Ba₂PuTiO₆ (Fm3̄m)
functional: r2SCAN+U
Ti–O nearest-neighbor distance: 1.98 angstrom
Pu–O nearest-neighbor distance: 2.22 angstrom
Ba–O nearest-neighbor distance: 2.97 angstrom

PaIBr₆ (C2/m)
functional: r2SCAN+rVV10
out-of-plane (⊥ ab) electron effective mass m*: 0.55 m0
electron effective mass me* along the a direction: 6.4 m0

2H-BaNiO₃ (P6₃/mmc), Cl atom occupying an O lattice site (Cl_O)
functional: r2SCAN with HSE06 band edges
remark: further charges may be stable
unpaired-spin count for q = +1: 0.00
unpaired-spin count for q = 0: 1

wolframite-type ScTaO4 (P2/c), Sc vacancy, in the growth that favours it most
functional: r2SCAN with HSE06 band edges
remark: further charges may be stable
E_form (EF at midgap): 1.93 eV

YOF (P2₁/c), Hf atom occupying an Y lattice site (Hf_Y)
functional: r2SCAN with HSE06 band edges
unpaired-spin count for q = +1: 0.00
unpaired-spin count for q = 0: 1
unpaired-spin count for q = -1: 0.00

Y4Se3 (R-3m)
functional: r2SCAN+rVV10
Y–Se nearest-neighbor distance: 2.81 angstrom

SrErIO6 (P-31c)
functional: r2SCAN shifted to the HSE06 gap
refractive index n (λ → ∞): 1.77
optical permittivity ε_opt: 3.14
real part of the complex refractive index at 589 nm: 1.80
birefringence in the long-wavelength limit: 0.067
birefringence at 589 nm: 0.071
Abbe number Vd: 46

Mn₃PdS₆ (R3̄)
functional: DFT (r2SCAN)
electric field gradient (EFG) Vzz at sulfur nuclei: 5.70 ×10²¹ V/m²
EFG asymmetry parameter η at the S site: 0.09
magnitude of CQ(S): 9.57 MHz
highest S NQR frequency: 4.79 MHz

BaCaZnP₂ (Cmc2₁)
functional: r2SCAN+rVV10
root-mean-square displacement of Ba along one axis at 0 K: 0.040 angstrom
root-mean-square displacement of Ca along one axis at 0 K: 0.054 angstrom
root-mean-square displacement of Zn along one axis at 0 K: 0.048 angstrom
root-mean-square displacement of P along one axis at 0 K: 0.054 angstrom

MgZn2-type CrBe₂, at a temperature of 300 K
functional: DFT (r2SCAN)
κ_lat: 46 W/(m·K)
isotopically pure lattice thermal conductivity: 47 W/(m·K)
lattice thermal conductivity κL for 100 nm grains: 20 W/(m·K)
lattice thermal diffusivity: 15 mm²/s
constant-volume heat capacity: 3.00 MJ/(m³ K)
heat-capacity-weighted anharmonic linewidth (% of frequency): 0.37

PtSeS (C2/m), at a temperature of 300 K
functional: r2SCAN+rVV10
third-order force as a percentage of the second-order force for classical thermal displacements: 13
% of heat-carrying phonon scattering from 4ph processes: 5
percent of lattice heat conduction due to interband phonon tunneling: 0.00

ordered CdSn₀.₅Si₀.₅Bi₂ (I4̄2m)
functional: MACE-MPA-0 (machine-learned potential)
C44: 8.12 GPa
VRH Poisson's ratio: 0.410
longitudinal wave speed cL in a polycrystal: 2.340 km/s
polycrystalline shear wave velocity: 0.915 km/s
Debye temperature from elastic constants: 92.67 K